Computed values

## Ba<sub>2</sub>PuNbO<sub>6</sub> [C2/m]
HSE06 results
calculated least direct gap: 1.76 eV

## Nb<sub>4</sub>O<sub>9</sub>(O<sub>2</sub>) [P1]
r2SCAN results
electron self-trapping energy: 0.96 eV
depth of the self-trapped electron's level: 2.58 eV

## TlCuSc2S4 [Cmcm]
r2SCAN results
distance to the next valence band: 0.03 eV

## C<sub>9</sub>H<sub>6</sub>F<sub>3</sub>N [P2<sub>1</sub>/c]
r2SCAN+rVV10 results
field gradient Vzz (N): -7.88 ×10²¹ V/m²
field gradient's asymmetry (N): 0.09
quadrupole coupling size (N): 3.89 MHz
highest NQR line (N): 3.01 MHz

## Bi<sub>2</sub>InCrO<sub>6</sub> [P2<sub>1</sub>/c]
r2SCAN+U results
formation energy: -1.7 eV/atom

## θ-TaN, dilute tantalum-site titanium (TiTa)
r2SCAN results
heat of solution at saturation: 0.58 eV
change of volume: -1.8 Å³ per solute atom

## P4<sub>1</sub>2<sub>1</sub>2 SiO<sub>2</sub>(100)/R-3c Al<sub>2</sub>O<sub>3</sub>(01-12) stack, lattice match 3
r2SCAN+rVV10 results
shortest distance across: 1.62 Å

## Li<sub>13</sub>Sn<sub>5</sub> [P-3m1]
r2SCAN results
mean Bader basin volume (Li): 4.0 Å³
mean Bader basin volume (Sn): 54.4 Å³

## TiCrMnC [P4/nmm]
r2SCAN results
volume: 12 Å³/atom

## Ca5Cu6O12 [P2/c]
r2SCAN results
hole mass (along c): 2.5 m_e
hole mass (normal to the bc plane): 40 m_e

## Ba2YO3Cl [P4/nmm]
r2SCAN results
volume: 21 Å³/atom

## Cr<sub>4</sub>MnAl [P4/mmm]
r2SCAN results
mean Bader charge (Cr): -0.07 e
mean Bader charge (Mn): -0.06 e
mean Bader charge (Al): 0.33 e

## GaAl<sub>2</sub>As<sub>3</sub> [Cc], (010)-oriented surface, GaAlAs<sub>2</sub>-terminated, with Al<sub>2</sub>As<sub>2</sub> beneath
r2SCAN results
empty surface states below conduction bottom: 0.54 eV
tensile surface stress averaged over directions: 0.6 N/m

## Sr4BiAsO [I4mm]
r2SCAN+rVV10 results
electron effective mass: 0.29 m_e

## I-42d AgAlTe<sub>2</sub>(110)/F-43m InAs(110) junction
r2SCAN+rVV10 with dielectric-dependent hybrid r2SCAN band edges results
remark: not checked against measurements
valence offset (film less substrate): -0.31 eV
conduction offset (film less substrate): 1.68 eV

## MgIrF<sub>6</sub> [R-3], (0001)-oriented surface, terminated by a half layer of Mg, with 3 F beneath, from the bulk band edges
r2SCAN results
surface electron affinity: 7.5 eV

## melt-quenched amorphous O<sub>66.67</sub>Si<sub>16.67</sub>Zr<sub>16.67</sub>, silicon-site germanium (GeSi)
HSE06 results
remark: this method missed its lab check; a learned potential made the glass
standard deviation over sites of the vertical level above valence band (charge -1 to 0): 0.63 eV
standard deviation over sites of the vertical level above valence band (charge -2 to -1): 0.46 eV

## Pt5Ga3 on AlGaSb2(110)
r2SCAN with HSE06 band edges results
remark: this method failed its lab check
electron barrier: 0.53 eV
hole barrier: 0.32 eV

## Mg2Pt3Ge2 [R3m]
r2SCAN results
nearest neighbours (Mg–Pt): 2.59 Å
nearest neighbours (Pt–Ge): 2.62 Å

## Sr<sub>2</sub>CaAl<sub>2</sub>P<sub>4</sub> [C2/m]
HSE06 results
electronic permittivity: 7.64
refractive index: 2.76
birefringence: 0.170
reflectance below the gap: 0.220
electronic polarisability: 34.6 Å³ per formula unit

## KMnSbI6 [P312]
HSE06 results
sizes of the largest moments within atomic spheres (Mn): 4.62 μB

## ScTaC [R-3m]
r2SCAN results
formation energy: -0.6 eV/atom

## CuCdAlTe<sub>3</sub> [Cm]
r2SCAN+rVV10 results
vibrational free energy (50 K): 24 meV/atom
vibrational free energy (100 K): 18 meV/atom
vibrational free energy (200 K): -8 meV/atom
vibrational free energy (298 K): -45 meV/atom
vibrational free energy (600 K): -202 meV/atom
vibrational free energy (1000 K): -470 meV/atom

## Sr<sub>3</sub>In<sub>2</sub>As<sub>4</sub> [Pnnm]
r2SCAN+rVV10 results
bulk modulus: 45 GPa